DFT results

When Nb3TeCl7 [No. 164] is calculated with r²SCAN+rVV10, the formation energy from the elements is -1.55 eV/atom. When Sr2Zn2Si3 [Cmcm] is calculated with r2SCAN meta-GGA, the formation energy from the elements is -0.36 eV/atom. We ran revPBE on perovskite KCuF3 [I4/mcm] and found that its formation energy from the elements is -2.00 eV/atom. When Al8P7As [No. 42] is calculated with r²SCAN+D3(BJ) (remark: doubtful: it includes the strain energy of another functional's geometry), the formation energy from the elements is -0.72 eV/atom. We ran r2SCAN meta-GGA on Fe6AlGe [P4/mmm] and found that its formation energy from the elements is -0.03 eV/atom. We ran r2SCAN meta-GGA on Mg4Co2Zn3Cd3 intermetallic [No. 166] (2/2 SL) (remark: doubtful) and found that its formation energy from the elements is 0.02 eV/atom. We ran r²SCAN+rVV10 on NaHIBr [No. 8] and found that its formation energy from the elements is -0.83 eV/atom. We ran DFT (PBEsol) on thallium manganese fluoride (Tl2MnF6) [No. 164] and found that its formation energy from the elements is -2.18 eV/atom. We ran r²SCAN+D3(BJ)-ATM on BaBiSbO6 [No. 149] and found that its formation energy from the elements is -1.81 eV/atom. When HfNi2Cu intermetallic [No. 119] is calculated with r²SCAN+rVV10, the formation energy from the elements is -0.35 eV/atom. When BaNiGa intermetallic [No. 198] is calculated with r2SCAN meta-GGA, the formation energy from the elements is -0.34 eV/atom. We ran r2SCAN meta-GGA on PdSiS [Pca21] and found that its formation energy from the elements is -0.58 eV/atom.